Rb2NiPd3F12 (C2) by r²SCAN+U => conventional cell volume (36 atoms) 589.3 Å³, volume per atom 16.37 Å³
KAgCoTe$_{2}$ (Cccm, No. 66) by r²SCAN+rVV10 => conventional cell volume 559.2 Å³, number of formula units Z 4
NaCl-type GaTe by PBEsol => conventional cell volume 195.2 Å³, number of formula units Z 4, volume per atom 24.40 Å³
La$_{5}$Ga$_{3}$ (C2/m, No. 12) by r2SCAN => conventional cell volume (32 atoms) 980.8 Å³, volume per atom 30.65 Å³
La$_{2}$AlO$_{4}$ (I4/mmm, No. 139) by r2SCAN => conventional cell volume (154 atoms) 1964 Å³, volume per atom 12.75 Å³
Hf$_{5}$Mo (Cmmm, No. 65) by r2SCAN => conventional cell volume 253.1 Å³, number of atoms in the cell 12
La2PtSe (R-3m) by LDA => conventional cell volume (hexagonal axes) 321.3 Å³, number of atoms in the cell 12
Na3Bi3V2O10 (Amm2) by r²SCAN+U => conventional cell volume (Z = 2) 594.4 Å³
ordered Mo$_{0.5}$W$_{2.5}$Al$_{4}$ (Cmmm, No. 65) by r2SCAN => conventional cell volume (28 atoms) 427.5 Å³
TiRuNiAl (F-43m) by MS2 => conventional cell volume (Z = 4) 210.2 Å³
Ag2HgSiTe2Se2 (C2) by HSE06 => conventional cell volume 463.0 Å³, number of formula units Z 2
InAlN2 (P-4m2) by PET-OMat-S (machine-learned potential) => conventional cell volume 52.47 Å³, number of atoms in the cell 4
Li$_{2}$InAlS$_{4}$ (I$\bar{4}$, No. 82) by PET-MAD-S 1.6 (machine-learned potential) => conventional cell volume 341.1 Å³, number of formula units Z 2
KBiHf2S6 (P4/mmm) by PBE => conventional cell volume 245.1 Å³, number of atoms in the cell 10
3R-MoTe$_{2}$ by rVV10 => conventional cell volume (hexagonal axes) 239.9 Å³, number of formula units Z 3
ScAuTe$_{2}$ (R$\bar{3}$m, No. 166) by PBEsol => conventional cell volume (hexagonal axes, Z = 3) 377.1 Å³
Ta$_{2}$V$_{3}$Mo (R$\bar{3}$m, No. 166) by r2SCAN => conventional cell volume (hexagonal axes, Z = 3) 277.6 Å³, volume per atom 15.42 Å³
wurtzite AlN (P63mc) by PBEsol => conventional cell volume (Z = 2) 41.84 Å³
PbTe (I4/mmm, No. 139) by LDA => conventional cell volume 268.3 Å³, number of formula units Z 4
TaRh$_{3}$Si (P6$_{3}$/mmc, No. 194) by r2SCAN => conventional cell volume (10 atoms) 152.0 Å³
Mg$_{2}$Co$_{3}$Sb (R$\bar{3}$m, No. 166) by r2SCAN => conventional cell volume (hexagonal axes) 276.1 Å³, number of formula units Z 3
SnCdS$_{2}$ (R$\bar{3}$m, No. 166) by WC => conventional cell volume (hexagonal axes) 260.8 Å³, number of formula units Z 3
gillardite (Cu$_{3}$Ni(OH)$_{6}$Cl$_{2}$) by r2SCAN => conventional cell volume (hexagonal axes, Z = 3) 558.9 Å³, volume per atom 10.35 Å³
LaIr$_{2}$ (Fd$\bar{3}$m, No. 227) by PET-OMAD-S (machine-learned potential) => conventional cell volume (24 atoms) 449.3 Å³